| Compound | Theory | Remark | Calculated Tauc gap [eV] | n(633 nm) |
|---|---|---|---|---|
| melt-quenched amorphous Al18.1P9.4Si7.3O65.2 | r2SCAN with HSE06's shift | a learned potential made the glass | 6.80 | 1.536 |